β-BaZrF₆ was studied in DFT (LDA) (remark: doubtful: it relaxed to a cell whose proportions differ from the given one's by over 8%), where its cell volume V equals 445.2 Å³ and its number of atoms in the cell equals 32.

Within DFT-PBEsol, monoclinic WRu₃O₈ [P2/m] is found to have a cell volume V of 126.4 Å³ and a number of atoms in the cell of 12.

Within PET-OMat-S (machine-learned potential), NiIr3Ga4 [Im-3m] is found to have a cell volume V of 223.7 Å³ and a number of atoms in the cell of 16.

rhombohedral TiV₂Si₂C₅ [R3m] was studied in DFT-PBE, where its cell volume V (hexagonal axes) equals 342.3 Å³ and its number of atoms in the cell equals 30.

Within PET-OMat-S (machine-learned potential), tetragonal AlBN₂ [P-4m2] is found to have a cell volume V (Z = 2) of 65.09 Å³.

tetragonal Nb₄Ni₅Sn₅ [I-4] was studied in DFT (r2SCAN), where its cell volume V equals 521.1 Å³ and its number of atoms in the cell equals 28.

Within hybrid DFT (HSE06), tetragonal RbCoO₂ [I-42d] is found to have a cell volume V of 260.3 Å³ and a number of formula units Z of 4.

Hf2ZrZn [P2/m] was studied in DFT (r2SCAN), where its cell volume V equals 163.5 Å³, its number of atoms in the cell equals 8 and its volume per atom equals 20.44 Å³.

Within r²SCAN+U+rVV10, hexagonal K₃Mo₂Br₉ [P6₃/m] is found to have a cell volume V of 876.1 Å³, a number of formula units Z of 2 and a volume per atom of 31.29 Å³.

Within r²SCAN+U, rhombohedral MnFeO₃ [R-3] is found to have a cell volume V (hexagonal axes, 60 atoms) of 615.0 Å³.

Within DFT (r2SCAN), Mg48Si34O85(OH)62 [Pm] is found to have a cell volume V (Z = 1) of 2913 Å³.

monoclinic Sr₁₂CoMo₁₁O₄₈ [C2] was studied in r²SCAN+U, where its cell volume V equals 2100 Å³ and its number of formula units Z equals 2.